DFT results

W(110)/tetragonal zirconia-structured HfO₂(001) interface; r²SCAN+rVV10 (remark: this method failed a lab check: a work of adhesion's change between two substrates); work of separation: 2.15 J/m²; work of adhesion (at most twice the metal's surface energy): 2.15 J/m²; contact angle: 117 degrees
Ni(001)/Pd-terminated PdCoO₂(0001) interface; r²SCAN+rVV10; work of separation: 5.12 J/m²; work of adhesion (at most twice the metal's surface energy): 5.12 J/m²; contact angle: 41 degrees; spacing: 2.00 Å
rhombohedral Sr₃P₂O₈(011̄2)/orthorhombic CaTiO₃(100) junction; r²SCAN+rVV10; work of separation: 1.30 J/m²; shortest distance across: 2.32 Å; interface dipole: -0.344 eV
I-42m Cu2HgSiTe4(001) on P42/nmc HgI2(001); r²SCAN+rVV10; work of separation: 0.336 J/m²; shortest distance across: 2.81 Å; interface dipole: 0.264 eV
NaCl-type ErAs(100)/NaCl-type HoAs(100) junction; r²SCAN+rVV10; work of separation: 1.90 J/m²; shortest distance across: 2.87 Å; contact potential: 0.0585 eV
P2/c ScTaO4(110) on Fm-3m PbSe(110); r²SCAN+rVV10; work of separation: 0.51 J/m²; shortest distance across: 2.38 Å; interface dipole: -0.12 eV
Cu(111)/SrO-terminated SrTiO₃(001) interface; r²SCAN+rVV10 (remark: this method failed a lab check: a work of adhesion's change between two substrates); work of separation: 0.89 J/m²; work of adhesion (at most twice the metal's surface energy): 0.89 J/m²; contact angle: 121 degrees
cubic Ca(110)/monoclinic Cu₂SiSe₃(010) junction; r²SCAN+rVV10 (remark: this method failed a lab check: work of separation); work of separation: 2.11 J/m²
Ca(111)/B-terminated ReB₂(0001) interface; r²SCAN+rVV10; work of separation: 2.77 J/m²; work of adhesion (at most twice the metal's surface energy): 1.12 J/m²; contact angle: 0 degrees; spacing: 2.02 Å
B3 BeTe(100)/cubic SrO(100) junction; r²SCAN+rVV10; work of separation: 1.35 J/m²; shortest distance across: 1.51 Å; interface dipole: 3.58 eV
α-SeO₂(100)/orthorhombic SrCaSn(001) junction; r²SCAN+rVV10; work of separation: 2.74 J/m²; shortest distance across: 2.23 Å; interface dipole: 3.55 eV
Fm-3m Ag(100) on I-42m Cu2WS4(001); r²SCAN+rVV10 (remark: this method failed a lab check: work of separation); work of separation: 0.661 J/m²
cubic SrMg(111)/antifluorite Rh₂P(111) junction; r²SCAN+rVV10; work of separation: 2.31 J/m²; shortest distance across: 2.62 Å; contact potential: -1.65 eV
Fm-3m VN(100) on Fm-3m Ir2P(100); r²SCAN+rVV10; work of separation: 3.71 J/m²; shortest distance across: 2.36 Å; contact potential: -1.36 eV
Sn(100)/Mo₂N(001) interface; r²SCAN+rVV10; work of separation: 2.04 J/m²; work of adhesion (at most twice the metal's surface energy): 1.19 J/m²; contact angle: 0 degrees; spacing: 2.46 Å
cubic ZrRh₃(111)/rhombohedral IrF₃(011̄2) junction; r²SCAN+rVV10 (remark: this method failed a lab check: work of separation); work of separation: 2.24 J/m²